CaZrGeO5 (space group No. 2) | a fit to the RPA's screening (on r2SCAN's bands) | range-separation parameter μ 1.39 Å⁻¹
DySI (space group No. 59), free-standing 2D crystal, 1L | HSE06+D3(BJ) (remark: not the ground state) | net magnetic moment μ 1.7 Bohr magnetons per atom
PrNiO3 (space group R-3c) | HSE06 hybrid DFT (remark: 4f levels left out) | calculated energy gap 0.0 eV
CaRuZn (space group No. 74) | r2SCAN meta-GGA | L* 81 | CIELAB a* (+ red, − green) -1 | b* 2 | chroma (C*_ab) 2
In3MoO6 (space group No. 146) | r2SCAN+U | incompressibility 182 GPa
CaGeO3 perovskite (space group Pnma) | DFT-LDA | polycrystalline shear modulus G 114 GPa | isotropic Young's modulus 288 GPa | orientation-averaged Poisson's ratio 0.263 | stiffness matrix element C11 335 GPa | stiffness matrix element C12 129 GPa | stiffness matrix element C13 128 GPa [observed: shear modulus = 109 GPa (perovskite, isotropic aggregate value)]
Y2SbO2 (space group No. 139), (105) surface plane | r2SCAN meta-GGA | surface energy 0.9 J/m2
HfRhCu4 (space group No. 216) | r2SCAN meta-GGA | V_zz at the Hf nucleus 0.00 ×10²¹ V/m² | V_zz at the Rh nucleus 0.00 ×10²¹ V/m² | V_zz at the Cu nucleus -0.69 ×10²¹ V/m² | quadrupole asymmetry parameter for copper 0.00 | magnitude of e²qQ/h at the Cu site 3.66 MHz | highest nuclear quadrupole resonance frequency of copper 1.83 MHz
SrV6O11 (space group No. 194), (10-10) surface plane, terminated by Sr (out of SrVO4), with O beneath and, on the other side, terminated by VO4 (out of SrVO4), with 4 V beneath | r2SCAN meta-GGA | γ_avg 1.59 J/m2 | mean tensile surface stress averaged over in-plane directions 1.2 N/m
HfIrIn5 (space group No. 123) | PET-OMat-S (machine-learned potential) | heat of formation -0.1 eV/atom
Zr4SiC2As (space group No. 187) | r2SCAN meta-GGA | cell volume per atom 16 Å3/atom
CaTiN2 (space group No. 129) | r2SCAN meta-GGA | V_zz at the Ca nucleus 0.58 ×10²¹ V/m² | quadrupole asymmetry parameter for calcium 0.00 | magnitude of e²qQ/h at the Ca site 0.577 MHz | highest nuclear quadrupole resonance frequency of calcium 0.124 MHz | V_zz at the Ti nucleus 0.53 ×10²¹ V/m² | quadrupole asymmetry parameter for titanium 0.00
Pm-3m TiRu(100) on Pnma YScO3(100) | r2SCAN+rVV10 with HSE06 band edges (remark: this method failed a lab check: a barrier's change between two metals on one substrate) | electron injection barrier 1.69 eV | hole injection barrier 4.62 eV
EuZnH4 (space group No. 62) | r2SCAN meta-GGA | average electron effective mass 1.10 m_0
SrCu2GeS4 (space group No. 154), V_S center, 6c site (0.04, 0.53, 0.95), most favorable growth conditions for this defect | r2SCAN with HSE06 band edges (remark: further charges may be stable) | defect formation energy at the valence band maximum (q = +2) 1.90 eV | defect formation energy at the valence band maximum (q = +1) 1.44 eV | defect formation energy at the valence band maximum (q = 0) 1.24 eV
Ca4SiI4 (space group No. 12) | r2SCAN+rVV10 | energy above the hull (EAH) 0.0 meV atom⁻¹ | E_coh 3.61 eV/atom | mass density 3.70 g/cm3 | formation energy with SOC -1.430 eV/atom